## SrSi7P10 (P1), Co on Sr's site, in the growth that favours it most
r²SCAN with HSE06 band edges results
formation energy (charge +3, Fermi level at VBM): 3.43 eV
formation energy (charge +2, Fermi level at VBM): 2.79 eV
formation energy (charge +1, Fermi level at VBM): 2.88 eV
formation energy (charge 0, Fermi level at VBM): 3.20 eV
formation energy (charge -1, Fermi level at VBM): 4.11 eV

## intermetallic La4Rh2Pd5 (P2/m, monoclinic)
r2SCAN results
g(EF): 0.34 per eV per atom

## KAsBr3 (C2/m, monoclinic)
r²SCAN+rVV10 results
electron density-of-states effective mass: 3.0 mₑ
Nc at 300 K: 1.3e+20 per cm³
energy of the next conduction band above the lowest one: 0.21 eV
hole effective mass: 3.2 mₑ
density-of-states mass md* for holes: 3.0 mₑ
effective density of states at the valence band edge at 300 K: 1.3e+20 per cm³

## SrYb2(PO4)2·2H2O (C2/m, monoclinic)
r2SCAN results
product of resistivity and electron mean free path along the least favourable axis: 334 ×10⁻¹⁶ Ω m²

## C24H48N2O2 (P-1, triclinic)
r²SCAN+rVV10 results
electron density-of-states effective mass: 2.9 mₑ
Nc at 300 K: 1.2e+20 per cm³
energy of the next conduction band above the lowest one: 0.04 eV
density-of-states mass md* for holes: 15 mₑ
effective density of states at the valence band edge at 300 K: 1.5e+21 per cm³
ΔE(VB1–VB2): 0.42 eV

## AgTcO5As (C2/c, monoclinic)
r2SCAN results
calculated minimum direct band gap: 1.30 eV

## barium titanium palladium arsenide BaTi2PdAs4 (P-1, triclinic)
r²SCAN+rVV10 results
formation energy from the elements: -0.96 eV per atom

## Er/Si(111)
r2SCAN results
interfacial energy per unit area (γ_int): -1.64 J m⁻²

## intermetallic ZnGa4Bi (C2/m, monoclinic)
r2SCAN results
ωp: 3.20 eV
square root of the mean-square Fermi velocity: 6.64 ×10⁵ m/s
ρλ: 34.7 ×10⁻¹⁶ Ω m²
minimum plasma energy ħω_p: 2.51 eV
plasma frequency along the direction where it is highest: 3.54 eV
best-axis ρλ: 27.4 ×10⁻¹⁶ Ω m²

## intermetallic MgPd3 (Pmmn, orthorhombic)
PBEsol results
V/N: 15.0 Å3/atom

## hafnium sulfide Hf5S8 (R-3m, rhombohedral)
r2SCAN results
Hf 5d orbital occupancy per atom: 2.9
S 3p orbital occupancy per atom: 4.6
mean energy of the filled sulfur 3p states measured from the Fermi level: -4.71 eV

## intermetallic BaIrCuZn (R3m, rhombohedral)
r2SCAN results
Zn 3d orbital occupancy per atom: 10
mean energy of the filled zinc 3d states measured from the Fermi level: -7.22 eV

## Na14Cd2O9 (P-3), Na vacancy, site 2c at 0 0 0.25, in the growth that favours it most
r²SCAN with HSE06 band edges results
remark: further charges may be stable
formation energy (charge 0, Fermi level at VBM): 0.84 eV
formation energy (charge -1, Fermi level at VBM): 2.22 eV

## yttrium tungsten boride Y3WB7 (Cmcm, orthorhombic)
r2SCAN results
ωp: 1.47 eV
square root of the mean-square Fermi velocity: 2.90 ×10⁵ m/s
ρλ: 72.2 ×10⁻¹⁶ Ω m²
minimum plasma energy ħω_p: 1.32 eV
plasma frequency along the direction where it is highest: 1.71 eV
best-axis ρλ: 54.6 ×10⁻¹⁶ Ω m²

## yttrium manganese iridium phosphide Y2MnIr4P3 (P-4m2, tetragonal), 193Ir Mössbauer spectrum
r2SCAN results
mean IS (vs. metallic Ir): 0.09 mm/s

## Hf2TiSi2 (P4/mbm)
PET-OMat-S (machine-learned potential) results
polycrystalline shear modulus in the Voigt-Reuss-Hill approximation: 87.87 GPa
VRH Young's modulus: 219.8 GPa
elastic stiffness coefficient c11: 258.0 GPa
elastic stiffness coefficient c12: 76.98 GPa
elastic stiffness coefficient c13: 112.7 GPa
elastic stiffness coefficient c33: 204.0 GPa

## sodium yttrium chromium oxide NaYCr2O8 (I-4m2, tetragonal)
r2SCAN results
Pugh ratio (K/G): 2.55
longitudinal sound velocity vL: 6.04 km s⁻¹
vt: 3.06 km s⁻¹
average elastic wave velocity vm: 3.43 km s⁻¹
θD: 433 K
minimum lattice thermal conductivity: 1.2 W/(m·K)

## yttrium cobalt phosphide YCoP (P63/mmc, hexagonal)
r²SCAN with spin–orbit coupling results
Co orbital moment for magnetization along the c axis: 0.044 Bohr magnetons
orbital moment per Co atom (M ∥ a): 0.051 Bohr magnetons

## LuScTa2O8 (C2)
MACE-MPA-0 (machine-learned potential) results
compression modulus: 162 GPa

## scheelite lanthanum niobate, at 300 K
r2SCAN results
lattice thermal conductivity: 3.1 W/(m·K)
lattice thermal conductivity without isotope scattering: 3.1 W/(m·K)
κL at 100 nm grain size: 2.6 W/(m·K)
thermal diffusivity due to phonons: 1.3 mm²/s
CV: 2.29 MJ/(m³ K)
heat-capacity-weighted anharmonic phonon linewidth as a percentage of frequency: 3.3

## chromium cobalt boride Cr3Co3B4 (Amm2, orthorhombic)
r2SCAN results
magnetic moment per atom: 0.27 Bohr magnetons per atom

## Cs2KFeF6 (Fm-3m)
r²SCAN+U and HSE06 results
static dielectric constant κ: 7.2

## tantalum trialuminide (I4/mmm, tetragonal)
r2SCAN results
formation energy from the elements: -0.28 eV per atom

## SNAS (NbAl3Sr3Si2O14)
r2SCAN results
remark: signs depend on the cell's orientation
electro-optical coefficient r11: 0.66 pm/V
electro-optical coefficient r41: -0.15 pm/V

## Ge2O3 (P21/c, monoclinic)
r²SCAN+U results
magnetic moment per atom: 0.00 Bohr magnetons per atom

## intermetallic NiPd4Cu5 (P4/mmm, tetragonal)
r2SCAN results
nickel electric field gradient (Vzz): -5.87 ×10²¹ V/m²
quadrupole asymmetry parameter for nickel: 0.00
abs(CQ) for Ni: 23.0 MHz
highest Ni NQR frequency: 11.5 MHz

## SnBe2SiSb4 (I-4, tetragonal)
r2SCAN results
compression modulus: 56 GPa

## Li2TeO3 (P-1)
r²SCAN+rVV10 results
in-plane me*: 0.95 mₑ
electron density-of-states effective mass: 1.2 mₑ
Nc at 300 K: 3.3e+19 per cm³
energy of the next conduction band above the lowest one: 0.51 eV
hole effective mass: 4.8 mₑ
in-plane hole effective mass: 4.1 mₑ

## SrRb2P4O12 (I-4, tetragonal)
r2SCAN results
energy above the ground-state hull: 0.0 meV atom⁻¹
crystal binding energy relative to isolated atoms: 5.28 eV per atom
theoretical density: 3.20 g/cm³

## Ti4CoPt3Si4 (Pm), neutral Ti vacancy (next to 1 Co, 5 Pt, 5 Si and 4 Ti), 24-atom cell
BEEF-vdW results
density of states within about 0.4 eV of the Fermi energy: 0.697 states/eV per atom

## gallium telluride (R3m, rhombohedral)
r²SCAN+rVV10 results
electron density-of-states effective mass: 0.63 mₑ
Nc at 300 K: 1.3e+19 per cm³
energy of the next conduction band above the lowest one: 0.77 eV
hole effective mass: 0.28 mₑ
density-of-states mass md* for holes: 0.44 mₑ
effective density of states at the valence band edge at 300 K: 7.4e+18 per cm³
experiment: GaTe (monoclinic, C2/m): hole mass 1.34 m_e

## intermetallic Ca3Ir2Al2 (Pbcm, orthorhombic)
r2SCAN results
average atomic basin volume of calcium from Bader analysis: 14.8 Å^3
average atomic basin volume of iridium from Bader analysis: 39.1 Å^3
average atomic basin volume of aluminum from Bader analysis: 17.4 Å^3